First-principles data

ordered ZnTe0.25Se0.75 (P-43m, cubic), hole transport
functional: HSE06 + SOC
thermoelectric power (TEP) at 300 K with doping of 1e+18 per cubic centimetre: 481 μV/K
thermoelectric power (TEP) at 300 K with doping of 1e+19 per cubic centimetre: 286 μV/K
thermoelectric power (TEP) at 300 K with doping of 1e+20 per cubic centimetre: 117 μV/K
thermoelectric power (TEP) at 300 K with doping of 1e+21 per cubic centimetre: 36 μV/K

antimony trisulfide (Sb2S3) (P21/c, monoclinic), hole transport
functional: r2SCAN + SOC
thermoelectric power (TEP) at 300 K with doping of 1e+18 per cubic centimetre: 592 μV/K
thermoelectric power (TEP) at 300 K with doping of 1e+19 per cubic centimetre: 395 μV/K
thermoelectric power (TEP) at 300 K with doping of 1e+20 per cubic centimetre: 208 μV/K
thermoelectric power (TEP) at 300 K with doping of 1e+21 per cubic centimetre: 65 μV/K

brannerite-type magnesium metavanadate, hole transport
functional: HSE06 + SOC
thermoelectric power (TEP) at 300 K with doping of 1e+18 per cubic centimetre: 714 μV/K
thermoelectric power (TEP) at 300 K with doping of 1e+19 per cubic centimetre: 515 μV/K
thermoelectric power (TEP) at 300 K with doping of 1e+20 per cubic centimetre: 318 μV/K
thermoelectric power (TEP) at 300 K with doping of 1e+21 per cubic centimetre: 131 μV/K

Ca2MgTeO6 (P21/c, monoclinic), n-type carriers
functional: r2SCAN + SOC
thermoelectric power (TEP) at 300 K with doping of 1e+18 per cubic centimetre: -423 μV/K
thermoelectric power (TEP) at 300 K with doping of 1e+19 per cubic centimetre: -231 μV/K
thermoelectric power (TEP) at 300 K with doping of 1e+20 per cubic centimetre: -80 μV/K

2-MnP4 (P-1), holes
functional: r2SCAN + SOC
remark: The undoped crystal's own electrons and holes change the coefficient by 10 μV/K or more up to 10¹⁸ per cm³ at 600 K and up to 10²⁰ at 900 K, and the second set's often at heavier doping and lower temperature too. Those values, of which some even have their sign reversed, hang on the gap, and on giving electrons and holes the same relaxation time. r2SCAN usually makes a gap too narrow. HSE06 gives these bands a gap of 1.52 eV
thermoelectric power (TEP) at 300 K with doping of 1e+18 per cubic centimetre: 574 μV/K
thermoelectric power (TEP) at 300 K with doping of 1e+19 per cubic centimetre: 378 μV/K
thermoelectric power (TEP) at 300 K with doping of 1e+20 per cubic centimetre: 199 μV/K
thermoelectric power (TEP) at 300 K with doping of 1e+21 per cubic centimetre: 100 μV/K

Rb2U3O8(TeO3)2 (P-1, triclinic), hole transport
functional: HSE06 + SOC
thermoelectric power (TEP) at 300 K with doping of 1e+18 per cubic centimetre: 630 μV/K
thermoelectric power (TEP) at 300 K with doping of 1e+19 per cubic centimetre: 432 μV/K
thermoelectric power (TEP) at 300 K with doping of 1e+20 per cubic centimetre: 240 μV/K
thermoelectric power (TEP) at 300 K with doping of 1e+21 per cubic centimetre: 75 μV/K

calcium phosphide (Ca3P2) (C2/m, monoclinic), hole transport
functional: HSE06 + SOC
thermoelectric power (TEP) at 300 K with doping of 1e+18 per cubic centimetre: 602 μV/K
thermoelectric power (TEP) at 300 K with doping of 1e+19 per cubic centimetre: 404 μV/K
thermoelectric power (TEP) at 300 K with doping of 1e+20 per cubic centimetre: 210 μV/K
thermoelectric power (TEP) at 300 K with doping of 1e+21 per cubic centimetre: 41 μV/K

K2Cd(N3)4 (C2/m, monoclinic), n-type carriers
functional: HSE06 + SOC
thermoelectric power (TEP) at 300 K with doping of 1e+18 per cubic centimetre: -701 μV/K
thermoelectric power (TEP) at 300 K with doping of 1e+19 per cubic centimetre: -503 μV/K
thermoelectric power (TEP) at 300 K with doping of 1e+20 per cubic centimetre: -304 μV/K
thermoelectric power (TEP) at 300 K with doping of 1e+21 per cubic centimetre: -105 μV/K